Calculated properties

pyrite-type NiS2 (Pa-3) by vdW-DF-cx (remark: in its own antiferromagnetic order) => net magnetic moment 0.00 μB/atom
Fe2TaSn (Fm-3m) by r²SCAN => net magnetic moment 0.00 μB/atom
Cs2Cd2ZnSnSb4 (C222) by HSE => net magnetic moment 0.00 μB/atom
Sr18Zn34Al3P35 (P3m1, no. 156) by LAK => net magnetic moment 0.00 μB/atom
cuprous selenide (P41212, no. 92) by r²SCAN+rVV10 => net magnetic moment 0.00 μB/atom
CaMoF6 (R-3) by r²SCAN+U => net magnetic moment 0.25 μB/atom
LaBiRuAlO6 (R3, no. 146), pressurized to 12 GPa by BEEF-vdW => net magnetic moment 0.10 μB/atom
GdPd3As2 (C2/m, no. 12) by r²SCAN => net magnetic moment 0.00 μB/atom
ordered Cs1.5Na0.5NpTe3 (C2/m, no. 12) by r²SCAN+rVV10 => net magnetic moment 0.00 μB/atom
Tl2LiMnH6 (P-3m1, no. 164), pressurized to 4 GPa by LDA => net magnetic moment 0.19 μB/atom
Mg2Nb2MoO8 (C2/c) by r²SCAN+U => net magnetic moment 0.08 μB/atom
CaCo2Cu2 (I4/mmm) by r²SCAN => net magnetic moment 0.69 μB/atom